Computed values

We ran DFT-r2SCAN on a neutral Hf interstitial in Hf3Si2 (P4/mbm) (30-atom cell) and found that its largest shift of a host atom is 1.182 Å.
We ran DFT-r2SCAN on neutral $\mathrm{C_{i}}$ in SrPt$_6$Ga$_4$ (P$\bar{6}$m2) (33 atoms/cell) and found that its largest shift of a host atom is 0.311 Å.
When neutral $\mathrm{Li_{i}}$ in InGa$_5$P$_3$As$_3$ (P3m1) (36 atoms/cell) is calculated with DFT-r2SCAN, the largest shift of a host atom is 0.301 Å.
When neutral $\mathrm{Si_{i}}$ in Rb$_2$SiAs$_2$ (Ibam) (30 atoms/cell) is calculated with DFT-HSE06, the largest shift of a host atom is 1.151 Å.
We ran DFT-r2SCAN on neutral $\mathrm{H_{i}}$ in ZrTiMoIr (F$\bar{4}$3m) (32 atoms/cell) and found that its largest shift of a host atom is 0.119 Å.